{"compound": "AgBi3", "space_group": "Imm2, no. 44", "method": "r2SCAN+rVV10", "states at Fermi level with spin-orbit coupling [per eV per atom]": 0.52}
{"compound": "KYbP2O7·2H2O", "space_group": "P2_1/c, no. 14", "method": "r2SCAN", "electron mass (along b) [m_e]": 35, "electron mass (at 9° from the normal to the ab plane) [m_e]": 48}
{"compound": "InNi4Sb3Sr2", "space_group": "P-4m2, no. 115", "method": "r2SCAN", "states at the Fermi level per eV per atom of its element (Sr 4d)": 0.44, "states at the Fermi level per eV per atom of its element (Ni 3d)": 0.67, "states at the Fermi level per eV per atom of its element (In 5s)": 0.061, "states at the Fermi level per eV per atom of its element (In 5p)": 0.44, "states at the Fermi level per eV per atom of its element (Sb 5s)": 0.029, "states at the Fermi level per eV per atom of its element (Sb 5p)": 0.41}
{"compound": "AsBa2HgSb", "space_group": "P2_1/m, no. 11", "method": "HSE03", "theoretical band gap [eV]": 0.6}
{"compound": "EuFe4Sb12", "space_group": "Im-3", "method": "r2SCAN", "remark": "without LO-TO splitting", "top optical phonon [cm⁻¹]": 262}
{"compound": "InGaP2(100) [zincblende (110)]/ZnSnAs2(110) heterostructure", "method": "r2SCAN+rVV10 with HSE06 band edges", "valence offset (film less substrate) [eV]": -0.507, "conduction offset (film less substrate) [eV]": 0.630}
{"compound": "Nb0.2857O0.7143 glass", "system": "Ta-for-Nb substitution (Ta_Nb)", "method": "HSE06", "remark": "this method failed its lab check; a learned potential made the glass", "standard deviation over sites of the transition level above valence band (+1/0) [eV]": 0.23}
{"compound": "C2GaHf4Se", "space_group": "P-6m2, no. 187", "method": "r2SCAN", "absorption of a small sphere in water (400 to 700 nm) [μm²/μm³]": 18, "absorption of a small sphere in water (700 to 1350 nm) [μm²/μm³]": 5.5}
{"compound": "BaCrO4", "space_group": "P2_1/c, no. 14", "method": "r2SCAN", "mean electron mass [electron masses]": 8.20}
{"compound": "Pt4Si4Sr3", "space_group": "Immm, no. 71", "method": "r2SCAN", "elastic constant (C44) [GPa]": 43.5, "elastic constant (C55) [GPa]": 51.9, "elastic constant (C66) [GPa]": 28.4}
{"compound": "Li2Ni3O6", "space_group": "P-1, no. 2", "method": "HSE06", "theoretical band gap [eV]": 1.9}
{"compound": "Mo6O11", "space_group": "P-1, no. 2", "method": "r2SCAN+U", "states at the Fermi level [per eV per atom]": 0.069}
{"compound": "ZrO2", "space_group": "Pca21", "system": "interstitial Cu, in the growth that favours it most", "method": "r2SCAN with HSE06 band edges", "remark": "further charges may be stable", "formation energy with Fermi level at valence band top (charge +3) [eV]": -2.50, "formation energy with Fermi level at valence band top (charge +2) [eV]": -1.69, "formation energy with Fermi level at valence band top (charge 0) [eV]": 4.99, "formation energy with Fermi level at valence band top (charge -1) [eV]": 9.14}
{"compound": "Ge0.9375Sn0.0625/ZnS0.375Se0.375Te0.25 on GaAs(110)", "method": "HSE06 with spin–orbit coupling", "hole barrier from the first layer into the second [eV]": 1.430, "theoretical first layer's gap [eV]": 0.483, "theoretical second layer's gap [eV]": 2.102}
{"compound": "AsBiSe2Te", "space_group": "R3m, no. 160", "method": "r2SCAN+rVV10", "distance to the next valence band [eV]": 1.04}
{"compound": "BKO8P2Sr", "space_group": "Cc, no. 9", "method": "r2SCAN", "energy above hull [meV/atom]": 0.0, "cohesive energy [eV/atom]": 5.69, "density [g/cm³]": 3.06, "expt.": "BKO8P2Sr (I-42d): density = 3.1 g/cm³ (single crystal, 298 K, X-ray density, single-crystal X-ray diffraction)"}
{"compound": "RuNb3(PO4)6", "space_group": "R3", "method": "r2SCAN", "site moments (Ru) [μB]": 0.65}
{"compound": "FeTaTe3", "space_group": "P2_1/m, no. 11", "system": "calculated at 300 K", "method": "r2SCAN+rVV10", "lattice thermal conductivity [W/(m K)]": 4.4, "isotopically pure lattice thermal conductivity [W/(m K)]": 4.4, "lattice thermal conductivity in 100 nm grains [W/(m K)]": 2.7, "lattice thermal diffusivity [mm²/s]": 2.9, "isochoric heat capacity [MJ/(m³ K)]": 1.49, "heat capacity weighted anharmonic linewidth percent of frequency": 1.1}
{"compound": "beta-GeN2Sr2", "method": "r2SCAN", "field gradient Vzz (Ge) [×10²¹ V/m²]": 19.8, "field gradient's asymmetry (Ge)": 0.28, "quadrupole coupling size (Ge) [MHz]": 94.0, "highest NQR line (Ge) [MHz]": 15.6}
{"compound": "BeO2Zn", "space_group": "I-42d, no. 122", "method": "r2SCAN", "remark": "signs depend on the cell's orientation", "piezoelectric strain coefficient (d14) [pC/N]": 3.9, "piezoelectric strain coefficient (d36) [pC/N]": 5.7}
{"compound": "NiSc2Zn", "space_group": "P4/mmm, no. 123", "method": "r2SCAN", "elastic constant (C11) [GPa]": 153, "elastic constant (C12) [GPa]": 70.4, "elastic constant (C13) [GPa]": 71.5, "elastic constant (C33) [GPa]": 137, "elastic constant (C44) [GPa]": 56.0, "elastic constant (C66) [GPa]": 56.8}
{"compound": "HfSb2Ti3", "space_group": "I4mm, no. 107", "method": "r2SCAN", "field gradient Vzz (Hf) [×10²¹ V/m²]": -18.3, "field gradient's asymmetry (Hf)": 0.00, "quadrupole coupling size (Hf) [MHz]": 1487, "highest NQR line (Hf) [MHz]": 319}
{"compound": "Al8BeMg3O16", "space_group": "P6_3mc, no. 186", "method": "r2SCAN", "remark": "signs depend on the cell's orientation", "Pockels coefficient (r33) [pm/V]": -0.11, "Pockels coefficient (r13) [pm/V]": 0.06, "Pockels coefficient (r51) [pm/V]": 0.04}
{"compound": "PrCo2Al8", "space_group": "Pbam", "method": "r2SCAN", "remark": "4f moments left out", "net moment [μB per atom]": 0.0}
{"compound": "LiSr4Si4N8F", "space_group": "P4nc", "method": "r2SCAN", "mean phonon frequency (Li) [cm-1]": 447, "mean phonon frequency (Sr) [cm-1]": 141, "mean phonon frequency (Si) [cm-1]": 537, "mean phonon frequency (N) [cm-1]": 559, "mean phonon frequency (F) [cm-1]": 238}
{"compound": "Sc2Se3", "space_group": "C2/m, no. 12", "system": "calculated at 600 K", "method": "r2SCAN", "lattice thermal conductivity (a) [W/(m K)]": 2.4, "lattice thermal conductivity (b) [W/(m K)]": 2.3, "lattice thermal conductivity (c) [W/(m K)]": 2.0}
{"compound": "alpha′-CoFe", "system": "+2.4% biaxial strain parallel to (110)", "method": "r2SCAN", "density of states within about 0.2 eV of the Fermi level [states/eV per atom]": 0.311, "mean Fermi velocity [10⁵ m/s]": 6.936, "spin polarisation near the Fermi level [%]": -16.36, "largest spin moment on one atom [μB]": 3.134, "energy relative to the unstrained cell [meV/atom]": 15.95, "mean in-plane stress, positive in tension [GPa]": 8.995, "expt.": "unstrained CoFe (Pm-3m): ordered moment = 2.9 μB (for Fe, ordered alloy, neutron diffraction and magnetometer)"}
{"compound": "LaNiCuSi2", "space_group": "P4/nmm", "method": "PBEsol", "energy of formation [eV per atom]": -0.7}
{"compound": "C6H3OP", "space_group": "Pnma, no. 62", "method": "r2SCAN+rVV10", "energy above hull [meV/atom]": 800, "cohesive energy [eV/atom]": 5.00, "density [g/cm³]": 1.37}
{"compound": "Cs2Li2PaTe4", "space_group": "C2/m, no. 12", "method": "r2SCAN+rVV10", "electrons per atom (filled shells, Cs 5p)": 6.0, "band centre from the valence band top (filled shells, Cs 5p) [eV]": -9.19, "electrons per atom (filled shells, Pa 6d)": 2.5, "electrons per atom (filled shells, Pa 5f)": 1.8, "band centre from the valence band top (filled shells, Pa 5f) [eV]": -0.68, "electrons per atom (filled shells, Te 5s)": 1.7}
{"compound": "CuGa5Te8", "space_group": "P-42m, no. 111", "method": "r2SCAN", "lowest optical phonon at the zone centre (negative if imaginary) [cm⁻¹]": 46.11, "mean lattice thermal conductivity at 300 K [W/(m K)]": 4.815, "lattice thermal conductivity across the c axis at 300 K [W/(m K)]": 5.058, "lattice thermal conductivity along the c axis at 300 K [W/(m K)]": 4.331, "mean lattice thermal conductivity at 300 K with a single isotope of each element [W/(m K)]": 4.906}
{"compound": "AlGa2", "space_group": "C2/m, no. 12", "method": "r2SCAN", "shear modulus [GPa]": 28.4, "Young's modulus [GPa]": 75.2, "Poisson ratio": 0.32, "density [g/cm³]": 5.40, "hydrostatic bulk modulus [GPa]": 70.4, "universal anisotropy index": 0.26}